Computed values

With HSE, we obtain for a Pd-for-Si substitution (Pd_Si) in amorphous SiN1.333 (site average) (remark: this method failed its lab check in oxides; a learned potential made the glass) a transition level above valence band (0/-2) of 1.56 eV, a transition level below conduction band (0/-2) of 2.65 eV, a transition level above valence band (-1/-3) of 2.53 eV and a transition level below conduction band (-1/-3) of 1.68 eV.
With r2SCAN + spin-orbit coupling, we obtain for Co2Ni2Rh (space group C2/m) a magnetic anisotropy energy of 0.024 meV per magnetic atom, a magnetic anisotropy field of 0.52 T, a magnetic hardness parameter of 0.45, a bound on the energy product of 314 kJ/m³ and a spin magnetisation of 1.28 T.